Calculated properties

| formula | symmetry | method | onset of the high-absorption region (α ≥ 10/μm) [eV] | R at 589 nm [%] | 589 nm refractive index | optical extinction coefficient at a wavelength of 589 nm | 193 nm refractive index | optical extinction coefficient at a wavelength of 193 nm |
|---|---|---|---|---|---|---|---|---|
| HgZnSi2O6 | P3m1 | r2SCAN | 3.032 | 15.22 | 2.257 | 0.200 | 2.065 | 0.734 |